Computed values

| Crystal | Symmetry | Method | Remark | Magnetic moment [μB/formula unit] |
|---|---|---|---|---|
| intermetallic Gd2Rh2Hg | P4/mbm | r²SCAN+rVV10 | the magnetic order is undecided | 0.00 |
| KTi5O4Te2 | P4/mmm | GGA-PBEsol | - | 0.00 |
| thallium indium iodide TlInI2 | Amm2 | r²SCAN+rVV10 | - | 0.00 |
| cesium potassium gold phosphide Cs2KAu3P2 | R-3m | HSEsol | - | 0.00 |
| Zn15Ge16SbP32 | I-4 | r²SCAN | - | 0.00 |
| Ti4Nb2SnB10S2 | P-3m1 | r²SCAN | - | 0.00 |
| thorium protactinium oxide ThPaO4 | Fd-3m | r²SCAN | - | 1.00 |
| intermetallic Hf4Cu2In5 | P2/m | r²SCAN | - | 0.80 |
| intermetallic Ta5Sn | Cmmm | r²SCAN | - | 0.00 |
| sodium technetium nitride Na2TcN | Immm | r²SCAN | - | 0.00 |
| radium erbium molybdenum oxide Ra2ErMoO6 | Fm-3m | r²SCAN | doubtful: the cell isn't fully relaxed; another spin order may be lower | 2.0 |
| magnesium cadmium copper oxide Mg3CdCu4O8 | Pm | GGA-PBEsol | another spin order may be lower | 1.02 |
| Mn3Si | Fm-3m | rev-vdW-DF2 | in its own antiferromagnetic order | 0.00 |
| NaLi(BF4)2 | C2/m | r²SCAN0 | - | 0.00 |
| intermetallic FeCo | R-3m | GGA-PBE | - | 4.08 |
| Mn2Ag3 | I4/mmm | GGA-PBEsol | not the ground state | 8.01 |